DFT results

HSE predicts that Zn₃GeF₈ (Cm) has a computed band-gap energy of 5.5 eV.
r²SCAN+rVV10 gives Ba₂SnBiAs (P2₁/m) (absolute temperature 300 K) a median heat-carrier MFP of 7.1 nm, a median group speed of heat-conducting phonon modes of 1.2 km s⁻¹ and a median lifetime of the phonons responsible for heat conduction of 5.1 ps.